Simulation summary

Q: What does r2SCAN give for a pair made of zinc substituting for aluminum and germanium substituting for aluminum in α-aluminum oxide?
A: The lowest energy found at a separation of 3.85 Å relative to the nearest-neighbor pair (charge state 0) is 0.35 eV.

Q: What does r2SCAN give for a pair made of nitrogen substituting for oxygen and fluorine substituting for oxygen in ZnO (zinc oxide)?
A: The lowest energy found at a separation of 4.56 Å relative to the nearest-neighbor pair (charge state 0) is 0.17 eV.

Task: estimate the r2SCAN result for a pair made of magnesium substituting for hafnium and fluorine substituting for oxygen in HfZrO4 (HZO) (Pc) (an ordered alloy).
Answer: lowest energy found at a separation of 3.55 Å relative to the nearest-neighbor pair (charge state -1) 0.51 eV, lowest energy found at a separation of 3.74 Å relative to the nearest-neighbor pair (charge state -1) 0.55 eV, lowest energy found at a separation of 4.45 Å relative to the nearest-neighbor pair (charge state -1) 0.51 eV, lowest energy found at a separation of 4.74 Å relative to the nearest-neighbor pair (charge state -1) 0.56 eV, lowest energy found at a separation of 4.77 Å relative to the nearest-neighbor pair (charge state -1) 0.56 eV and lowest energy found at a separation of 4.81 Å relative to the nearest-neighbor pair (charge state -1) 0.51 eV

Task: estimate the r2SCAN result for Al on Ga's site next to Ge on Ga's site in wurtzite GaN (P63mc).
Answer: lowest energy found at a separation of 4.5 Å relative to the nearest-neighbor pair (charge state +1) -0.02 eV

Task: estimate the r2SCAN result for a pair made of a vacant oxygen site and magnesium substituting for zirconium in monoclinic zirconium dioxide (P21/c).
Answer: lowest energy found at a separation of 4.91 Å relative to the nearest-neighbor pair (charge state 0) 0.88 eV and lowest energy found at a separation of 5.02 Å relative to the nearest-neighbor pair (charge state 0) 0.96 eV

Q: What does r2SCAN give for a pair made of a vacant gallium site and tellurium substituting for antimony in GaSb (gallium antimonide)?
A: The lowest energy found at a separation of 5.09 Å relative to the nearest-neighbor pair (charge state -2) is 0.49 eV.

Q: What does r2SCAN give for a pair made of sulfur substituting for nitrogen and carbon substituting for nitrogen in AlN (aluminum nitride)?
A: The lowest energy found at a separation of 4.37 Å relative to the nearest-neighbor pair (charge state 0) is 0.16 eV.